Calculated properties

Sr2AuP (Fm-3m)
functional: PET-OMAD-S (machine-learned potential)
volume of the unit cell (16 atoms): 405.4 Å³

ScMg3 (P6_3/mmc)
functional: AM05
volume of the unit cell (8 atoms): 180.2 Å³